Crystal & Space group & System & Functional & Remark & Result & expt. \\
\hline
Pt9Sc2Sr & R-3m & - & r2SCAN meta-GGA & - & electrons per atom (filled shells, Sc 3d) 1.7; band centre from the Fermi level (filled shells, Sc 3d) -2.88 eV; electrons per atom (filled shells, Pt 5d) 9.0; band centre from the Fermi level (filled shells, Pt 5d) -3.49 eV & - \\
vanadium dioxide fluoride & P1 & - & r2SCAN meta-GGA & - & electrons per atom (filled shells, V 3d) 2.8; band centre from the valence band top (filled shells, V 3d) -3.49 eV; electrons per atom (filled shells, O 2p) 4.6; band centre from the valence band top (filled shells, O 2p) -2.35 eV; electrons per atom (filled shells, F 2p) 5.5; band centre from the valence band top (filled shells, F 2p) -3.34 eV & - \\
MgCd2ZnO4 & Imma & Al on Zn's site & r2SCAN with HSE06 band edges & further charges may be stable & transition level above valence band (+1/0) 1.92 eV; transition level below conduction band (+1/0) 0.01 eV & - \\
As2In6P3Sb & C2/m & - & HSE06 hybrid DFT & - & density of states within about 0.4 eV of the Fermi level 0.378 states/eV per atom & - \\
LaMgSb3 & Pbcm & - & r2SCAN+rVV10 & - & plasma frequency 3.83 eV; rms Fermi velocity 7.41 ×10⁵ m/s; resistivity times mean free path 28.9 ×10⁻¹⁶ Ω m²; lowest plasma frequency 0.72 eV; highest plasma frequency 5.11 eV; resistivity times mean free path along best axis 15.0 ×10⁻¹⁶ Ω m² & - \\
8H-carborundum & - & - & r2SCAN meta-GGA & - & strongest Raman line 792 cm-1; strongest Raman line percent of area 31; strongest Raman line efficiency 45 ×10⁻⁹ per cm per sr; total Raman efficiency 140 ×10⁻⁹ per cm per sr; mean electronic permittivity 6.59 & SiC (3C, F-43m): electronic permittivity 6.52 (300 K) \\
Ti5Os2 & R-3m & - & r2SCAN meta-GGA & - & states at Fermi level with spin-orbit coupling 0.69 per eV per atom; cohesive energy with spin-orbit coupling 6.05 eV/atom & - \\
Y3GaSe2 & Immm & - & DFT (PBEsol) & - & lowest optical phonon at the zone centre (negative if imaginary) 87.96 cm⁻¹ & - \\